Simulation summary

## ZnRhRuZr in Pmmm, no. 47
r2SCAN results
main component Vzz of the EFG tensor at Zr: 0.89 ×10²¹ V/m²
EFG asymmetry parameter η at the Zr site: 0.77
magnitude of e²qQ/h at the Zr site: 3.80 MHz
highest nuclear quadrupole resonance frequency of zirconium: 1.04 MHz
main component Vzz of the EFG tensor at Ru: -8.87 ×10²¹ V/m²
EFG asymmetry parameter η at the Ru site: 0.15